First-principles data

DFT (r2SCAN) gives BaRh2GeAs (space group I4mm) a resistivity times mean free path along worst axis of 33.9 ×10⁻¹⁶ Ω m². GLLB-SC predicts that ordered CdAs0.5P1.5 (space group C2, no. 5) has a hole mass (harmonic mean over directions) of 0.641 m_e. r²SCAN + spin-orbit coupling gives KAgSe (space group P4/nmm, no. 129) (remark: The undoped crystal's own electrons and holes change the coefficient by 10 μV/K or more up to 10¹⁸ per cm³ at 900 K, and the second set's often at heavier doping and lower temperature too. Those values hang on the gap, and on giving electrons and holes the same relaxation time. r2SCAN usually makes a gap too narrow. HSE06 gives these bands a gap of 1.34 eV) a undoped Seebeck coefficient (a, 600 K) of -391 μV/K, a undoped Seebeck coefficient (a, 900 K) of -252 μV/K, a undoped Seebeck coefficient (c, 600 K) of -824 μV/K and a undoped Seebeck coefficient (c, 900 K) of -576 μV/K. hybrid DFT (HSE06) predicts that La on Ta's site in amorphous Ta2O5 (remark: this method failed its lab check; a learned potential made the glass) has a standard deviation over sites of the transition level above valence band (0/-1) of 0.40 eV, a standard deviation over sites of the transition level above valence band (-1/-2) of 0.22 eV and a standard deviation over sites of the transition level above valence band (0/-2) of 0.30 eV. r²SCAN+rVV10 predicts that SrMg2Bi2 (space group C2/m) has an electrons per atom (filled shells, Bi 6s) of 1.9, a band centre from the valence band top (filled shells, Bi 6s) of -10.87 eV, an electrons per atom (filled shells, Bi 6p) of 4.8 and a band centre from the valence band top (filled shells, Bi 6p) of -2.30 eV. DFT (r2SCAN) predicts that Sr2Ir3PdSn4 (space group P-4m2) has a resistivity times mean free path along worst axis of 44.3 ×10⁻¹⁶ Ω m². TM predicts that Bi replacing Te (Bi_Te) (5-fold site) in beta-TeI (1 in 12) has a net spin moment of the cell of 0.997 μB and a largest spin moment on one atom of 0.249 μB. DFT (r2SCAN) gives SrPdAu4 (space group F-43m, no. 216) a density of states within about 0.2 eV of the Fermi level of 0.194 states/eV per atom. r²SCAN+rVV10 predicts that Ta2PdSe2S4 (space group C2/m) has a mean phonon frequency of 212 cm-1, a Debye temperature of the mean phonon frequency of 408 K, a widest phonon gap of 0 cm-1, a zero point energy of 39.5 meV/atom and an isochoric specific heat at 298 K of 0.269 J/(g K). DFT (r2SCAN) gives Er2WO6 (space group P2/c, no. 13) an elastic constant (C44) of 91.5 GPa, an elastic constant (C55) of 96.9 GPa, an elastic constant (C66) of 66.3 GPa, an elastic constant (C15) of -6.2 GPa, an elastic constant (C25) of -11.3 GPa and an elastic constant (C35) of -26.9 GPa. DFT (r2SCAN) gives amorphous Co0.69Ta0.19B0.12 (remark: a learned potential made the glass) a density of 11.051 g/cm³, a mean coordination of 12.115, a mean bond length of 2.536 Å and a formation energy of 0.003 eV/atom. r²SCAN+U gives Na5MnOF5 (space group R3m, no. 160) a gain of a spin spiral over the lowest collinear order of 12.6 meV per magnetic atom, a twist of the spin spiral of 369 ° per nm, a period of the spin spiral of 10 Å and an angle from collinear of the spiral's nearest spins that turn of 60 °. DFT (r2SCAN) predicts that Y5RuSi2 (space group Pbam) has a states at the Fermi level per eV per atom of its element (Y 4d) of 0.82, a states at the Fermi level per eV per atom of its element (Ru 4d) of 0.22 and a states at the Fermi level per eV per atom of its element (Si 3p) of 0.23. DFT (r2SCAN) gives V2NiSi (space group P4/mmm, no. 123) a states at the Fermi level per eV per atom of its element (V 3d) of 0.73, a states at the Fermi level per eV per atom of its element (Ni 3d) of 0.51 and a states at the Fermi level per eV per atom of its element (Si 3p) of 0.14. r²SCAN with HSE06 band edges gives the H interstitial (H_i) in Na3AgO2 (space group Ibam, no. 72) a zero phonon line (hole capture at charge 0) of 1.44 eV, a relaxation energy (hole capture at charge 0) of 0.82 eV, a mean phonon energy (hole capture at charge 0) of 52 meV, a lower bound on the Huang Rhys factor (hole capture at charge 0) of 15.7, a classical barrier to nonradiative capture (hole capture at charge 0) of 0.12 eV and an emission peak if radiative (hole capture at charge 0) of 0.62 eV. hybrid DFT (HSE06) predicts that CsBiGeS4 (space group P21/c) (on the r2SCAN+rVV10 structure) has a calculated least direct gap of 2.76 eV.